First-principles data

[r2SCAN] In3Ga8CmF36 (space group P321, No. 150): cell volume V (48 atoms) = 615.8 Å³
[PBEsol] Y2Hf2RuIr3 (space group I4mm): unit cell volume = 290.1 Å³, number of formula units Z = 2, volume per atom = 18.13 Å³
[r2SCAN+U] AlFeF5 (space group Immm, No. 71): unit cell volume (14 atoms) = 165.2 Å³, volume per atom = 11.80 Å³
[MACE-MPA-0 (machine-learned potential)] FeZn6Ga6 (space group C2/m) (remark: doubtful: it relaxed to a cell whose proportions differ from the given one's by over 8%): cell volume V (26 atoms) = 413.6 Å³
[vdW-DF-cx] half-Heusler NiScSb: unit cell volume (Z = 4) = 223.3 Å³, volume per atom = 18.61 Å³
[MACE-MPA-0 (machine-learned potential)] DyNaS2 (space group R-3m, No. 166): volume of the unit cell (hexagonal axes, Z = 3) = 278.4 Å³, volume per atom = 23.20 Å³
[PET-OMat-S (machine-learned potential)] Mg3ZnSe3Te (space group Pm): cell volume = 222.0 Å³, number of formula units Z = 1
[r2SCAN] Pb(OH)3 (space group P1): unit cell volume (14 atoms) = 144.1 Å³